First-principles data

We ran r2SCAN on CaAg4Au (#216) and found that its reflectivity at 450 nm is 57 %, its reflectivity at 550 nm is 67 %, its reflectivity at 633 nm is 74 % and its reflectivity at 650 nm is 75 %.

We ran r2SCAN+rVV10 on mercury(II) selenide (#176) and found that its reflectivity at 450 nm is 27 %, its reflectivity at 550 nm is 25 %, its reflectivity at 633 nm is 25 % and its reflectivity at 650 nm is 25 %.

We ran r2SCAN on ScTaRu2 (#123) and found that its reflectivity at 450 nm is 54 %, its reflectivity at 550 nm is 55 %, its reflectivity at 633 nm is 54 % and its reflectivity at 650 nm is 53 %.

We ran r2SCAN on Ba3Cu4Al4 (#217) and found that its reflectivity at 450 nm is 49 %, its reflectivity at 550 nm is 51 %, its reflectivity at 633 nm is 57 % and its reflectivity at 650 nm is 56 %.